Computed values

Task: estimate the PBE result for monoclinic Nb3Mo4 (space group C2/m, #12).
Answer: unit cell volume (14 atoms) 233.6 Å³